Within PET-OMat-S (machine-learned potential), AgAuZnSiTe4 (I-4) is found to have a cell volume of 489.1 Å³ and a number of atoms in the cell of 16.
BaP2Ru2 (I4/mmm) was studied in revPBE, where its unit-cell volume (Z = 2) equals 205.0 Å³ and its volume per atom equals 20.50 Å³.
bcc Fe was studied in SevenNet-l3i5 (machine-learned potential), where its unit-cell volume (2 atoms) equals 22.97 Å³ and its volume per atom equals 11.48 Å³.
Within DFT-PBEsol, In8Zn (I4/mmm) is found to have a volume of the conventional unit cell (Z = 2) of 433.1 Å³.
Within SevenNet-0 (machine-learned potential), Mn6STe5 (R32) (remark: not the ground state) is found to have a cell volume (hexagonal axes) of 790.3 Å³ and a number of formula units Z of 3.
Al3As2N (Cmc21) was studied in DFT (LDA), where its cell volume (Z = 4) equals 413.1 Å³ and its volume per atom equals 17.21 Å³.
Ga2Ir2LaY (P-3m1) was studied in DFT (r2SCAN), where its cell volume equals 125.6 Å³ and its number of atoms in the cell equals 6.
Within DFT-PBEsol, RuGe (Pnma) is found to have a cell volume V (Z = 4) of 115.8 Å³.
Within TPSS, CrLiTe2 (P-3m1) is found to have a cell volume V (4 atoms) of 91.27 Å³.
Ga3S7 (Pc) was studied in r2SCAN+rVV10, where its volume of the conventional unit cell equals 1876 Å³, its number of formula units Z equals 8 and its volume per atom equals 23.45 Å³.
Within DFT (r2SCAN), CuInSTe (I212121) is found to have a volume of the unit cell (Z = 4) of 408.5 Å³ and a volume per atom of 25.53 Å³.
CCrN2Nb2 (Imm2) was studied in DFT-PBEsol, where its unit cell volume equals 120.3 Å³ and its number of atoms in the cell equals 12.
ordered GaP0.25As0.5Sb0.25 (R3m) was studied in r2SCAN+D4, where its volume of the unit cell (hexagonal axes, 24 atoms) equals 558.4 Å³.
AgAlCu2 (P4/mmm) was studied in DFT-PBEsol, where its cell volume V (4 atoms) equals 53.79 Å³ and its volume per atom equals 13.45 Å³.
Bi12SiO20 (I23) was studied in revPBE, where its unit cell volume equals 1127 Å³, its number of atoms in the cell equals 66 and its volume per atom equals 17.07 Å³.
Within DFT (r2SCAN), ZnFe2GeN4 (I-42m) is found to have a conventional cell volume (Z = 2) of 180.8 Å³.
Within hybrid DFT (HSE06), GeO5Sc2 (C2/c) is found to have a unit cell volume (Z = 12) of 1215 Å³.
Within DFT (r2SCAN), Y2Zr4O11 (Cm) is found to have a unit-cell volume of 415.1 Å³ and a number of atoms in the cell of 34.
Within DFT-PBEsol, LiPd2Sn (Fm-3m) is found to have a volume of the conventional unit cell (Z = 4) of 244.5 Å³ and a volume per atom of 15.28 Å³.
Within DFT-PBE, Ni2Sc3Si3 (Cmcm) is found to have a unit-cell volume of 505.9 Å³, a number of formula units Z of 4 and a volume per atom of 15.81 Å³.
Within PET-OMat-S (machine-learned potential), CoF4Mg (Cmmm) is found to have a conventional cell volume (12 atoms) of 140.9 Å³.
Within PET-OMat-S (machine-learned potential), Co2FeMn (C2/m) is found to have a unit-cell volume (8 atoms) of 92.14 Å³ and a volume per atom of 11.52 Å³.
Within DFT-PBEsol, Ca2Ag (I4/mcm) is found to have a unit cell volume of 356.7 Å³ and a number of atoms in the cell of 12.
Within N12, BeO (Fm-3m) is found to have a cell volume of 46.45 Å³ and a number of formula units Z of 4.